{"formula": "In3AlSb4", "sg": "I-42m", "case": "Sb vacancy, in the growth that favours it most", "xc": "r²SCAN+rVV10 with HSE06 band edges", "remark": "further charges may be stable", "E_form at the VBM (q = -3) [eV]": 4.31}
{"formula": "CsTeSe3", "sg": "P21/c", "case": "Se vacancy, site 4e at 0.35 0.01 0.71, in the growth that favours it most", "xc": "r²SCAN+rVV10 with HSE06 band edges", "remark": "further charges may be stable", "formation energy ΔE_f with the Fermi level at the center of the bandgap [eV]": 0.50}
{"formula": "HoFe2Si2", "sg": "I4/mmm", "xc": "r²SCAN", "V_zz(Fe) [×10²¹ V/m²]": -0.90, "Fe-site field-gradient asymmetry parameter": 0.00, "V_zz(Si) [×10²¹ V/m²]": 1.36, "Si-site field-gradient asymmetry parameter": 0.00}
{"formula": "YbPt2 intermetallic", "sg": "Fd-3m, no. 227", "xc": "PBEsol", "remark": "doubtful: two programs disagree under PBEsol", "mean density of states in a window of roughly ±0.2 eV centred on E_F [states/eV per atom]": 0.757}
{"formula": "NaAgYInI6", "sg": "R3, no. 146", "xc": "LDA", "calculated band-gap energy [eV]": 2.00}
{"formula": "Ag5Zn3 intermetallic", "sg": "P4/mmm, no. 123", "xc": "r²SCAN", "Im ε_inter at ħω = 3 eV": 7.2, "Im ε_inter at ħω = 5 eV": 3.5}
{"formula": "ordered Mg0.5Cd0.5Te", "sg": "Cm, no. 8", "case": "In on the Cd site (In_Cd), 2a site (0.75, 0, 0.25), most favorable growth conditions for the defect", "xc": "r²SCAN+rVV10 with HSE06 band edges", "E_form at the VBM (q = +1) [eV]": -1.03, "E_form at the VBM (q = -1) [eV]": 2.96}
{"formula": "Cr3Ni intermetallic", "sg": "Pm-3n, no. 223", "case": "+1% biaxial strain parallel to (001)", "xc": "PBEsol", "reflectance at 589 nm [%]": 71.10, "real part of the complex refractive index at 589 nm": 3.330, "extinction coefficient κ (λ = 589 nm)": 5.229, "real part of the complex refractive index at 193 nm": 0.966, "extinction coefficient κ (λ = 193 nm)": 2.252}
{"formula": "ordered Ba0.5Sr0.5TiN2", "sg": "P4mm, no. 99", "xc": "r²SCAN", "shear modulus μ [GPa]": 52.5, "Young's modulus of elasticity [GPa]": 137, "Poisson ratio (ν)": 0.31, "volumetric mass density [g/cc]": 5.12, "bulk modulus [GPa]": 113, "A_U": 2.0}
{"formula": "VSF3", "sg": "P21/c", "xc": "r²SCAN+U", "V_zz(V) [×10²¹ V/m²]": -6.33, "V-site field-gradient asymmetry parameter": 0.87, "unsigned quadrupole coupling constant (QCC) of V [MHz]": 7.96, "highest V NQR frequency [MHz]": 1.57, "V_zz(S) [×10²¹ V/m²]": -25.4, "S-site field-gradient asymmetry parameter": 0.30}
{"formula": "alpha-molybdenum monoboride", "case": "+0.8% biaxial strain parallel to (100)", "xc": "MACE-MPA-0 (machine-learned potential)", "lowest optical-branch frequency at the BZ center (negative for an imaginary mode) [cm-1]": 139.2}
{"formula": "TaV2Pt", "sg": "P42/mmc", "xc": "r²SCAN", "Im ε_inter at ħω = 0.5 eV": 110, "Im ε_inter at ħω = 0.75 eV": 72, "Im ε_inter at ħω = 1 eV": 52, "Im ε_inter at ħω = 1.25 eV": 49, "Im ε_inter at ħω = 1.5 eV": 44, "Im ε_inter at ħω = 2 eV": 33}
{"formula": "HfTiAu6", "sg": "Pmm2", "xc": "r²SCAN", "Ti atomic magnetic moment μ(Ti) [μB]": 0.37}
{"formula": "lanthanum copper zinc silicide La2CuZnSi2", "sg": "Amm2, no. 38", "xc": "HSEsol", "calculated band-gap energy [eV]": 0.00}
{"formula": "1T-hafnium diselenide", "case": "sheared by +2.4% between the [1-100] and [11-20] axes", "xc": "rev-vdW-DF2", "lowest optical-branch frequency at the BZ center (negative for an imaginary mode) [cm-1]": 91.43, "lattice thermal conductivity at 300 K, averaged over x, y and z [W m⁻¹ K⁻¹]": 7.386, "κ_L perpendicular to c at 300 K [W m⁻¹ K⁻¹]": 9.969, "κ_L,c(300 K) [W m⁻¹ K⁻¹]": 2.220, "κ_l,avg (300 K, no isotope scattering) [W m⁻¹ K⁻¹]": 7.461}
{"formula": "Tl2CuHgCl5", "sg": "Cmc21", "xc": "r²SCAN+rVV10", "E_f [eV per atom]": -0.96}